Simulation summary

Q: What does r2SCAN+U give for CaNiGe2O6 (P21/c)?
A: The energy above hull is 22 meV/atom and the density is 4.85 g/cm³.

Q: What does r²SCAN give for Ba$_{2}$PdZrO$_{6}$ (Fm$\bar{3}$m)?
A: The nearest neighbours (Pd–O) is 2.01 Å, the nearest neighbours (Zr–O) is 2.08 Å and the nearest neighbours (Ba–O) is 2.90 Å.

Task: estimate the HSE06 result for Rb2LiYAt6 (Fm-3m).
Answer: calculated band gap 3.4 eV

Q: What does r²SCAN give for LaPtAl$_{5}$ (P4/mmm)?
A: The resistivity times mean free path along worst axis is 24.9 ×10⁻¹⁶ Ω m².

Task: estimate the r2SCAN+rVV10 result for (NH$_{4}$)$_{2}$C$_{4}$O$_{4}$ (C2/m).
Answer: energy above hull 181 meV/atom, cohesive energy 4.50 eV/atom and density 1.52 g/cm³

Task: estimate the r2SCAN+rVV10 result for PrTe2Se (Cmcm).
Answer: states at Fermi level with spin-orbit coupling 0.17 per eV per atom

Q: What does r²SCAN give for Zn$_{5}$S$_{2}$Se$_{2}$Te (C2/m)?
A: The density is 5.767 g/cm³, the mean distance to the nearest neighbour is 2.495 Å, the lattice constant a is 12.63 Å, the lattice constant b is 3.736 Å, the lattice constant c is 9.439 Å and the β of the conventional cell is 119.0 °.

Task: estimate the r²SCAN result for Mg$_{3}$Au$_{4}$Al$_{4}$ (Immm).
Answer: elastic constant (C44) 13.8 GPa, elastic constant (C55) 23.3 GPa and elastic constant (C66) 49.9 GPa

Q: What does r2SCAN+rVV10 give for the Ca$_{2}$MgSb$_{2}$ (100) surface (Cmc2$_{1}$) (Ca$_{2}$MgSb$_{2}$ termination above Ca$_{2}$MgSb$_{2}$)?
A: The tensile surface stress averaged over directions is 0.0 N/m.

Task: estimate the r²SCAN result for Y$_{2}$Ga$_{2}$Se (R$\bar{3}$m).
Answer: shear modulus 56.6 GPa, Young's modulus 136 GPa, Poisson ratio 0.21, density 5.89 g/cm³, hydrostatic bulk modulus 75.5 GPa and universal anisotropy index 0.55

Task: estimate the r2SCAN+U result for CuMgV$_{2}$O$_{6}$ (P$\bar{1}$).
Answer: calculated least direct gap 0.58 eV

Q: What does HISS give for a (010) film of Sr$_{2}$FeTaO$_{6}$ (approx. thickness 11 Å, S instead of the outermost O) (remark: doubtful: the result may owe much to the strain of another method's geometry)?
A: The largest spin moment on one atom is 4.231 μB.

Task: estimate the r²SCAN result for pyrochlore Pt$_{2}$In$_{2}$O$_{7}$.
Answer: rms displacement along one axis at 0 K (Pt) 0.023 Å, rms displacement along one axis at 0 K (In) 0.033 Å and rms displacement along one axis at 0 K (O) 0.050 Å

Q: What does r2SCAN+SOC give for electrons in Zn$_{2}$Sn$_{3}$O$_{8}$ (C2/m)?
A: The Seebeck coefficient at 900 K (doping 1e+18 per cm³) is -458 μV/K, the Seebeck coefficient at 900 K (doping 1e+19 per cm³) is -265 μV/K and the Seebeck coefficient at 900 K (doping 1e+20 per cm³) is -103 μV/K.

Q: What does r²SCAN give for MnNiRuSn (F$\bar{4}$3m)?
A: The elastic constant (C11) is 234 GPa, the elastic constant (C12) is 149 GPa and the elastic constant (C44) is 103 GPa.

Task: estimate the r²SCAN result for Pd5AuSn3 (P63/mcm).
Answer: electrons per atom (filled shells, Sn 5p) 2.7 and band centre from the Fermi level (filled shells, Sn 5p) -3.84 eV

Task: estimate the r²SCAN result for Mg$_{3}$Cu$_{4}$Al$_{7}$ (C2/m).
Answer: elastic constant (C11) 142 GPa, elastic constant (C12) 56.4 GPa, elastic constant (C13) 62.3 GPa, elastic constant (C22) 156 GPa, elastic constant (C23) 64.9 GPa and elastic constant (C33) 136 GPa

Task: estimate the PET-OMat-S (machine-learned potential) result for B$_{4}$NP$_{2}$Sb (P3m1).
Answer: lowest optical phonon at the zone centre (negative if imaginary) 58.53 cm⁻¹

Task: estimate the r²SCAN result for K$_{2}$NbF$_{7}$ (P2$_{1}$/c).
Answer: isochoric specific heat at 298 K 0.692 J/(g K)

Q: What does r2SCAN+rVV10 give for Pm-3m HoMg(111) on P63/mmc InSe(0001) (remark: this method failed a lab check: work of separation)?
A: The work of separation is 2.60 J/m².

Q: What does PET-OMat-S (machine-learned potential) give for Rb4Li4Te3Se (I4mm)?
A: The formation energy is -1.1 eV per atom.

Q: What does r2SCAN with HSE06 band edges give for K vacancy in K3VO3S (P21/m) (site 2e at 0.72 0.25 0.22) (remark: further charges may be stable)?
A: The zero phonon line (electron capture at charge 0) is 3.21 eV, the relaxation energy (electron capture at charge 0) is 0.75 eV, the mean phonon energy (electron capture at charge 0) is 49 meV, the lower bound on the Huang Rhys factor (electron capture at charge 0) is 15.2, the classical barrier to nonradiative capture (electron capture at charge 0) is 2.03 eV and the emission peak if radiative (electron capture at charge 0) is 2.46 eV.

Task: estimate the r2SCAN+SOC result for BaS2 (Immm).
Answer: valence spin splitting 0.00 meV, valence spin splitting coefficient α 0.00 eV Å, conduction spin splitting 0.00 meV and conduction spin splitting coefficient α 0.00 eV Å

Task: estimate the r2SCAN+rVV10 shifted to the HSE06 gap result for Ba8RhP3Cl4 (R-3m).
Answer: refractive index at long wavelengths 2.53, electronic permittivity 6.38, refractive index at 589 nm 3.54, birefringence at long wavelengths 0.082, birefringence at 589 nm 0.295 and onset of direct absorption at 1 per μm 2.02 eV

Q: What does DD-RSH-CAM give for an arsenic-on-sulfur antisite defect in ScAsS$_{3}$ (Pnma) (Wyckoff 4c, x = 0.3, y = 0.25, z = 0.21)?
A: The transition level above valence band (+1/0) is 0.92 eV, the transition level below conduction band (+1/0) is 0.89 eV, the transition level above valence band (0/-1) is 1.21 eV and the transition level below conduction band (0/-1) is 0.60 eV.

Q: What does r2SCAN+rVV10 give for the GeH/MgPSe$_{3}$ vdW heterojunction?
A: The binding energy is 8.05 meV/Å², the spacing is 2.779 Å and the interface dipole is 0.037 eV.

Q: What does an optimally tuned hybrid (PBE-based) give for Zn$_{3}$BeAl$_{8}$O$_{16}$ (P6$_{3}$mc)?
A: The tuned share of exact exchange at short range is 34.6 % and the spread of the Wannier function that it's tuned on is 0.86 Å².

Q: What does r2SCAN+rVV10 give for Ba2OSe (P4/nmm)?
A: The hole mass (in the ab plane) is 7.1 m_e and the hole mass (along c) is 0.48 m_e.

Task: estimate the r2SCAN+rVV10 result for Ba$_{2}$As$_{2}$Se$_{5}$ (P2$_{1}$).
Answer: energy above hull 0.0 meV/atom, cohesive energy 3.90 eV/atom and density 5.19 g/cm³

Task: estimate the r2SCAN+rVV10 result for Bi2SeS2 (R-3m).
Answer: rms displacement along one axis at 298 K (Bi) 0.109 Å, rms displacement along one axis at 298 K (Se) 0.104 Å and rms displacement along one axis at 298 K (S) 0.110 Å

Task: estimate the r2SCAN+U result for Cr(SeO$_{3}$)F (P$\bar{1}$) (600 K).
Answer: frequency below which heat is carried in 100 nm grains (50%) 80 cm-1 and frequency below which heat is carried in 100 nm grains (90%) 316 cm-1

Task: estimate the HSE06 result for EuMg$_{5}$ (P6/mmm).
Answer: bulk modulus 30 GPa